According to HSE06+D3, orthorhombic C4H10N2O2 (#62) has a unit-cell volume of 676.6 Å³ and a number of formula units Z of 4. According to r2SCAN, tetragonal ScZrRh6 (#123) has a unit-cell volume of 120.3 Å³ and a number of formula units Z of 1. According to MACE-MPA-0 (machine-learned potential), tetragonal La3ScO4Cl4 (#107) has a unit-cell volume of 454.3 Å³ and a number of atoms in the cell of 24. At the MACE-MPA-0 (machine-learned potential) level, orthorhombic Co3Ni3Cu2 (#31) shows a unit-cell volume of 178.4 Å³ and a number of atoms in the cell of 16. At the PET-MAD-S 1.6 (machine-learned potential) level, trigonal Cd8S5Te3 (#156) shows a unit-cell volume of 459.0 Å³, a number of atoms in the cell of 16 and a volume per atom of 28.69 Å³. According to r2SCAN+D4, tetragonal Na2Ti2Sb2O (#139) has a unit-cell volume of 283.9 Å³ and a number of formula units Z of 2. According to PBEsol, monoclinic Na5InGe2 (#11) has a unit-cell volume of 440.9 Å³, a number of atoms in the cell of 16 and a volume per atom of 27.56 Å³. According to r2SCAN, ZrNbTlC (P63mc) has a unit-cell volume of 137.3 Å³ and a number of atoms in the cell of 8.